DFT results

formula	space group	method	result
Mg4GaSn2	I4/mmm	DFT-r2SCAN	bulk resistivity times mean free path along the axis where the product is largest 34.6 ×10⁻¹⁶ Ω m²
Pd6MnV	P4/mmm, tetragonal	DFT-r2SCAN	bulk resistivity times mean free path along the axis where the product is largest 26.6 ×10⁻¹⁶ Ω m²
Ag2Pt3Ni	P-3m1, trigonal	DFT-r2SCAN	bulk resistivity times mean free path along the axis where the product is largest 13.6 ×10⁻¹⁶ Ω m²; degree of spin polarization of the current 8 %
Au9Ca2Ba	R-3m, rhombohedral	DFT-r2SCAN	bulk resistivity times mean free path along the axis where the product is largest 23.1 ×10⁻¹⁶ Ω m²
Y8BSe4S3	R-3m	DFT-r2SCAN	bulk resistivity times mean free path along the axis where the product is largest 45.2 ×10⁻¹⁶ Ω m²
RuLa3C3	Cmcm, orthorhombic	DFT-r2SCAN	bulk resistivity times mean free path along the axis where the product is largest 61.0 ×10⁻¹⁶ Ω m²
Ag15AuIn4	P4/mmm	DFT-r2SCAN	bulk resistivity times mean free path along the axis where the product is largest 12.7 ×10⁻¹⁶ Ω m²
CuPdMg	Cm, monoclinic	DFT-r2SCAN	bulk resistivity times mean free path along the axis where the product is largest 19.2 ×10⁻¹⁶ Ω m²